DFT results

Compound & Space group & System & Functional & Result \\
\hline
Ag2In2SeS3 & C2 & - & r2SCAN+rVV10 and r2SCAN & maximum longitudinal piezoelectric stress coefficient 0.41 C/m²; piezoelectric coefficient d$_{33}$ maximized over crystal orientation 10.8 pC/N; maximum piezoelectric strain constant in shear 23.8 pC/N; magnitude of d$_h$ 0.3 pC/N; effective g$_{33}$ along the optimum direction 113 mV m/N; highest electromechanical coupling constant K² (thickness mode) 2.1 % \\
orthorhombic CaCd$_2$Cl$_6$ & Pnnm & - & DFT (r2SCAN) & modulus of rigidity 15 GPa; Young's modulus (Y) 38 GPa \\
tetragonal VMn$_4$Ga$_3$ & P4/mmm & - & DFT (r2SCAN) & calculated band gap 0.00 eV \\
NbFeP & F-43m & on the lattice of NbFeAs & hybrid DFT (HSE06) & magnetization M 0.00 Bohr magnetons per atom \\
CuAu-type InGaP$_2$ & - & Si incorporated on the Ga sublattice (Si$_{Ga}$), in the growth that favours it most & r2SCAN with HSE06 band edges & E$_f$(q = +1, E$_F$ = E$_{VBM}$) -0.70 eV; E$_f$(q = 0, E$_F$ = E$_{VBM}$) 1.04 eV \\
TiNiIn & P63/mmc & - & DFT (r2SCAN) & mean atomic volume 15.6 Å^3/atom \\
cubic CoNiZnGe & F-43m & - & DFT (r2SCAN) & calculated band gap 0.00 eV \\
tetragonal Ag$_2$CuTaSe$_4$ & P-42m & - & hybrid DFT (HSE06) & calculated band gap 2.38 eV \\